r2SCAN+rVV10 predicts that Na3Li(SO4)2·6H2O [R3c] has an energy of formation of -1.49 eV per atom. r2SCAN+U gives Ni2Si(P2O7)2 [C2/c] a Neel temperature of 3.5 K, a mean field temperature of 8.6 K, a Curie Weiss temperature of 0.12 K, a magnon bandwidth of 3.1 meV and a fastest magnon speed of 0.70 km/s. r²SCAN gives MoFe2P12 [Pbcn] a shear modulus of 131 GPa, a Young's modulus of 307 GPa, a Poisson ratio of 0.17, a density of 4.45 g/cm³, a hydrostatic bulk modulus of 154 GPa and a universal anisotropy index of 0.03. r²SCAN predicts that ZrNb2Pd9 [I4/mmm] has an energy of formation of -0.56 eV per atom. r2SCAN+rVV10 predicts that C7H14ClN10O6Sm [P-1] has a mean electron mass of 16.00 electron masses. r²SCAN predicts that hexagonal CsC8 [#180] has a volume of 14.1 Å³ per atom. r²SCAN gives tetragonal Ga2AuPdSr [#119] an interband ε2 (0.5 eV) of 95, an interband ε2 (0.75 eV) of 33, an interband ε2 (1 eV) of 29, an interband ε2 (1.25 eV) of 27, an interband ε2 (1.5 eV) of 19 and an interband ε2 (2 eV) of 12. r2SCAN+U gives monoclinic RbFeBP2O9H [#14] a mean Bader basin volume (Rb) of 26.9 Å³, a mean Bader basin volume (Fe) of 7.5 Å³, a mean Bader basin volume (H) of 3.0 Å³, a mean Bader basin volume (B) of 1.1 Å³, a mean Bader basin volume (P) of 2.8 Å³ and a mean Bader basin volume (O) of 15.5 Å³. r²SCAN predicts that the (101) surface of HoFe2Ge2 [I4/mmm] (ending in Fe over Ge and, on the other side, ending in Ho over Fe) has a mean surface energy of 1.68 J/m² and a mean tensile surface stress averaged over directions of -0.2 N/m. r²SCAN gives Ruddlesden-Popper Sr2SnO4 [I4/mmm] a mean Bader charge (Sr) of 1.60 e, a mean Bader charge (Sn) of 2.57 e and a mean Bader charge (O) of -1.44 e. HSE gives trigonal MnLiKBr6 [#149] a calculated band gap of 1.24 eV. r2SCAN+U shifted to the HSE06 gap gives rhombohedral UFrF6 [#148] an onset of direct absorption at 1 per μm of 6.64 eV, a calculated onset above band gap of 2.30 eV, an onset of direct absorption at 10 per μm of 7.03 eV, a direct absorption at 589 nm of 0.00 per μm and an efficiency of an ideal solar cell 0.5 μm thick by direct absorption of 0.0 %. r²SCAN predicts that MgPd6Cu5 [Cmmm] has an energy of formation of -0.26 eV per atom. GGA-PBEsol predicts that tetragonal Mg2Cd3S5 [#119] has a calculated smallest direct gap of 1.768 eV. r2SCAN0 predicts that alpha-Mo3Bi2O12 has an energy of formation of -1.81 eV per atom. HSE gives SrCu2Si [Cmcm] a calculated band gap of 0.00 eV. r²SCAN gives a random alloy of TaFeB [#140] a mixing energy of 166.1 meV/atom, an interaction parameter of 0.996 eV per shared site, a net spin moment of 0.73 μB/atom, a density of 11.82 g/cm³ and a volume above Vegard's law of 3.3 %. r²SCAN gives orthorhombic Cu3PtY2 [#25] a colour CIELAB (L*) of 76, a colour CIELAB (a*) of 9, a colour CIELAB (b*) of 0.00 and a colour CIELAB (C*) of 9. GGA-PBEsol gives Co5Ni2Si2Ge2 [P3m1] (+2% uniaxial strain along [11-20], other dimensions held) (remark: doubtful) an energy relative to the unstrained cell of 4.398 meV/atom. r2SCAN with HSE06 band edges gives a NbGa3/GaN (10-10) stack (remark: this method failed its lab check) an electron barrier of 0.71 eV and a hole barrier of 2.44 eV. HSE predicts that monoclinic Ta2Ti4C5 [#12] has a calculated band gap of 0.00 eV. PET-OMat-S (machine-learned potential) gives tetragonal InCoPt2 [#123] (on the lattice of Pt2AuIn) a lowest optical phonon at the zone centre (negative if imaginary) of 59.76 cm⁻¹. r²SCAN predicts that a (111)-oriented surface of cubic SnPdIrMg [#216] (half a layer of Pd termination above Sn and, on the other side, half a layer of Pd termination above Mg) has a mean surface energy of 1.18 J/m² and a mean tensile surface stress averaged over directions of 2.6 N/m. r²SCAN gives KLaPdO3 [C2/m] an elastic constant (C11) of 198 GPa, an elastic constant (C12) of 62.4 GPa, an elastic constant (C13) of 39.0 GPa, an elastic constant (C22) of 250 GPa, an elastic constant (C23) of 35.0 GPa and an elastic constant (C33) of 80.9 GPa. GGA-PBEsol gives rhombohedral SnPb4Te5 [#166] (-3% biaxial strain in the (0001) plane) a lowest optical phonon at the zone centre (negative if imaginary) of 33.89 cm⁻¹. r2SCAN with HSE06 band edges predicts that a Li-for-Mg substitution in monoclinic ZnMg3O4 [#8] (site 2a at 0.25 0 0.92) (remark: further charges may be stable) has a zero phonon line (electron capture at charge 0) of 2.80 eV, a relaxation energy (electron capture at charge 0) of 1.09 eV, a mean phonon energy (electron capture at charge 0) of 59 meV, a lower bound on the Huang Rhys factor (electron capture at charge 0) of 18.5, a classical barrier to nonradiative capture (electron capture at charge 0) of 0.67 eV and an emission peak if radiative (electron capture at charge 0) of 1.71 eV. r2SCAN+U predicts that Rb2GaCrF6 [Fm-3m] has an electron density of states mass of 20 m_e, an effective density of conduction states at 300 K of 2.2e+21 per cm³, a distance to the next conduction band of its spin of 0.00 eV, a hole mass of 1.1 m_e, a hole density of states mass of 2.6 m_e and an effective density of valence states at 300 K of 1e+20 per cm³. r²SCAN predicts that monoclinic In2ZnAg2S5 [#8] (at 300 K) has a frequency below which heat is carried in 100 nm grains (50%) of 47 cm-1 and a frequency below which heat is carried in 100 nm grains (90%) of 125 cm-1. r2SCAN+rVV10 gives amorphous Al51Mg49 oxide (remark: a learned potential made the glass) a harmonic heat capacity (500 K) of 1.05 J/(g K) and a harmonic heat capacity (600 K) of 1.10 J/(g K). HSE gives monoclinic AgAsOSe [#4] a calculated least direct gap of 2.11 eV and a calculated band gap with spin-orbit coupling of 2.09 eV. r²SCAN predicts that a (11-20)-oriented surface of hexagonal GaPd2La [#194] (11.0 Å film) has a work function of 3.51 eV. MACE-MPA-0 (machine-learned potential) gives orthorhombic IrMnZr [#74] (+1.5% biaxial strain in the (001) plane) a volume of 16.3 Å³ per atom.